DFT results

## Mo2C (space group P-3m1)
DFT-HSE06 results
unit cell volume: 36.74 Å³
number of formula units Z: 1

## ScHfRuRh (space group F-43m)
DFT-r2SCAN results
unit-cell volume: 266.9 Å³
number of atoms in the cell: 16

## Li3Ba4RhP2 (space group R3m)
DFT-r2SCAN results
conventional cell volume (hexagonal axes, Z = 3): 897.9 Å³
volume per atom: 29.93 Å³

## ordered CdS0.5Te0.25Se0.25 (space group P-4m2)
DFT-PBEsol results
unit cell volume: 445.2 Å³
number of atoms in the cell: 16

## Rb2LuCl5 (space group Fddd)
DFT-PBE results
conventional cell volume: 2602 Å³
number of formula units Z: 8

## NbCoSi (space group F-43m)
MS2 results
unit cell volume (12 atoms): 174.3 Å³
volume per atom: 14.53 Å³

## Cu2CdHfSe4 (space group Ama2)
DFT-PBEsol results
unit cell volume: 763.9 Å³
number of atoms in the cell: 32

## Ti2VO5 (space group Cmcm)
DFT-HSE06 results
cell volume: 365.4 Å³
number of formula units Z: 4
volume per atom: 11.42 Å³

## YHf2VO8 (space group I222)
DFT-r2SCAN results
volume of the conventional unit cell: 278.9 Å³
number of formula units Z: 2
volume per atom: 11.62 Å³

## ordered Sn0.25Ge0.25Si0.5O2 (space group Cmm2)
rigid-ion Morse (force field) results
unit cell volume: 227.3 Å³
number of atoms in the cell: 24

## L1₁-ordered PtCu
DFT-PBEsol results
cell volume V (hexagonal axes, Z = 3): 80.83 Å³

## FePd (iron palladium) (space group C2/m)
DFT-r2SCAN results
unit cell volume: 329.5 Å³
number of atoms in the cell: 24

## CdZnSeS (space group P3m1)
DFT-r2SCAN results
volume of the unit cell: 96.16 Å³
number of formula units Z: 1
volume per atom: 24.04 Å³

## C16 Zr2Ni
DFT-PBEsol results
conventional cell volume (12 atoms): 212.3 Å³
volume per atom: 17.69 Å³

## VNiBi (space group P6_3/mmc)
DFT-r2SCAN results
remark: not the ground state; doubtful
conventional cell volume: 101.9 Å³
number of formula units Z: 2

## Ti2NbRh (space group Fm-3m)
DFT-r2SCAN results
unit cell volume: 251.7 Å³
number of atoms in the cell: 16

## Rb3CuHg2F9 (space group C2/m)
r2SCAN+U results
unit-cell volume (Z = 2): 505.2 Å³
volume per atom: 16.84 Å³

## TaTe4 (tantalum tetratelluride) (space group P4/mcc)
DFT-HSE06 results
conventional cell volume (10 atoms): 295.2 Å³

## AgTe3 (space group I4/mmm)
DFT-r2SCAN results
cell volume V (Z = 2): 230.9 Å³

## MgHgSn2Sb4 (space group I-4)
HISS results
unit cell volume: 1634 Å³
number of formula units Z: 6

## InPCl6 (space group P312)
rVV10 results
volume of the conventional unit cell: 203.7 Å³
number of formula units Z: 1
volume per atom: 25.46 Å³

## KHgScCl6 (space group P-31c)
r2SCAN+rVV10 results
unit cell volume (18 atoms): 512.6 Å³

## ordered Rb0.5K0.5NbO3 (space group I4mm)
DFT-PBEsol results
volume of the conventional unit cell (20 atoms): 262.3 Å³

## B2 RuGa
SevenNet-l3i5 (machine-learned potential) results
cell volume: 27.95 Å³
number of atoms in the cell: 2

## LuFe4Ga8 (space group I4/mmm)
DFT-r2SCAN results
unit-cell volume (Z = 2): 379.3 Å³

## rutile-type silica
non-SCC DFTB (tight binding) results
conventional cell volume (Z = 2): 44.88 Å³

## SnZrO3 (space group P4mm)
RPBE results
conventional cell volume: 78.04 Å³
number of formula units Z: 1
volume per atom: 15.61 Å³

## ZrVMnOs (space group F-43m)
DFT-PBE results
volume of the unit cell (16 atoms): 238.3 Å³

## KV3Si6O17 (space group Cc)
r2SCAN+U+rVV10 results
unit-cell volume: 1741 Å³
number of formula units Z: 4

## ZrTi2SnSe8 (space group C2/m)
r2SCAN+D3(BJ) results
volume of the unit cell: 577.0 Å³
number of formula units Z: 2

## K2NiF4-type Ca2SiO4 (space group I4/mmm)
DFT-HSE06 results
unit cell volume (14 atoms): 148.4 Å³
volume per atom: 10.60 Å³

## W2Ti (space group Cmmm)
DFT-PBEsol results
volume of the unit cell (Z = 4): 186.4 Å³